compound; symmetry; system; observed; functional; remark; result
WNbLiO6; R3; -; -; r²SCAN, of the electrons alone, at long wavelengths; -; "Δn 0.067; refractive index 2.269"
Pt3Rh5; P4/mmm; -; -; DFT-r2SCAN; -; "color coordinate L* 92; colour parameter a* -1; colour coordinate b* 3; C* (CIELAB color) 3"
SrMg2TcN4; Pmn21; -; -; DFT-r2SCAN; -; effective mass of electrons 2.60 m_e
Hg2Be3SSe4; R3m; -; -; PET-MAD-S 1.6 (machine-learned potential); -; incompressibility 61 GPa
Zn5Ti3; I4/mmm; -; -; DFT-r2SCAN; -; "⟨q_Bader⟩(Ti) 1.09 e; ⟨q_Bader⟩(Zn) -0.65 e"
BiAl4Sc; I4/mmm; -; -; r²SCAN+rVV10; -; E_form -0.3 eV per atom
YHo2Li3Te6; C2/m; -; -; r²SCAN+rVV10; -; "m_e* along a 0.36 m_e; electron effective mass m_e* along the b direction 0.37 m_e; out-of-plane (⊥ ab) electron effective mass m* 0.49 m_e"
TlCdPd4Mg2; Pbam; -; -; DFT-r2SCAN; -; "mass density 9.69 g/cm3; energy relative to the most stable decomposition products 76 meV atom⁻¹; cohesive energy per atom 3.34 eV per atom; total DOS at the Fermi energy 0.38 per eV per atom"
SnNa2TeO6; P21/c; conduction electrons; -; HSE06 + SOC; -; "(PF/τ)_max (300 K) 2.7 ×10¹⁰ W/(m K² s); (PF/τ)_max (600 K) 7.7 ×10¹⁰ W/(m K² s); (PF/τ)_max (900 K) 14 ×10¹⁰ W/(m K² s)"
Tb4SiBr6; Pbam; -; -; r²SCAN+rVV10; metallic, and in good metals electrons carry most of the heat; "bulk-to-shear modulus ratio 1.81; longitudinal sound velocity v_L 2.65 km s⁻¹; v_t 1.49 km s⁻¹; mean sound velocity v_m 1.66 km s⁻¹; Debye characteristic temperature 154 K; theoretical minimum κ_L 0.30 W/(m·K)"
Al8Cu3Ru; C222; -; -; DFT-PBEsol; -; volume 15 Å³/atom
AuPt5; Cmmm; -; -; EAM (force field); -; volume 15 Å³/atom
Au2BaGeSeS3; P1; conduction electrons; -; r²SCAN + SOC; The undoped crystal's own electrons and holes change the coefficient by 10 μV/K or more up to 10¹⁸ per cm³ at 900 K, and the second set's often at heavier doping and lower temperature too. Those values hang on the gap, and on giving electrons and holes the same relaxation time. r2SCAN usually makes a gap too narrow. HSE06 gives these bands a gap of 1.44 eV; "Seebeck coefficient (1e+18 cm⁻³ doping, 900 K) -561 uV/K; Seebeck coefficient (1e+19 cm⁻³ doping, 900 K) -380 uV/K; Seebeck coefficient (1e+20 cm⁻³ doping, 900 K) -201 uV/K; Seebeck coefficient (1e+21 cm⁻³ doping, 900 K) -78 uV/K"
Na2UW2O10; P-1; -; -; DFT-r2SCAN; -; "elastic modulus c44 47.0 GPa; elastic modulus c55 29.5 GPa; elastic modulus c66 38.5 GPa; elastic modulus c14 -1.6 GPa; elastic modulus c15 11.4 GPa; elastic modulus c16 12.7 GPa"
La5PAs4; Immm; (100) surface, 6.5 Å film; -; DFT-PBEsol; -; work function φ 3.3 eV
Cs3BiO4; Imm2; -; -; r²SCAN+rVV10; -; "minimum bismuth–oxygen bond distance d_min 1.99 Å; minimum cesium–oxygen bond distance d_min 2.70 Å"
NaCl-type SrSe; -; -; zone-centre TO phonon 141 cm⁻¹; vdW-DF-cx; -; TO phonon frequency at Γ 139 cm⁻¹
CoDy6Te2; P-62m; -; -; r²SCAN+rVV10; -; volume 26 Å³/atom
ZrSi2; Cmcm; -; -; r²SCAN+rVV10; -; "C33 302 GPa; C44 112 GPa; C66 117 GPa"
tellurantimony (Sb2Te3); -; +0.8% axial strain in the [1-100] direction; unstrained Sb2Te3 (R-3m): band gap 0.3 eV (300 K); r²SCAN+rVV10; -; calculated E_g 0.2 eV
NaK2SbCl6; P21/c; -; -; r²SCAN+rVV10; -; E_form -1.8 eV per atom
Ruddlesden-Popper ZrBa2S4; -; point defect K_Ba; -; r²SCAN+rVV10 with HSE06 band edges; The perfect crystal gains by a distortion that a defect or a carrier set off in another calculation, so it is probably unstable at 0 K, and these numbers are for the undistorted form; "number of singly occupied orbitals in the 0 charge state 1; number of singly occupied orbitals in the -1 charge state 0.00"
Al2InAs3; Imm2; under biaxial strain of -3.6% in the (001) plane, other dimensions fixed; -; DFT-PBEsol; -; lowest zone-center optical phonon frequency (negative if imaginary) 52.78 cm⁻¹
Sn3Au2Sc3; P-62m; -; -; DFT-r2SCAN; -; calculated E_g 0.0 eV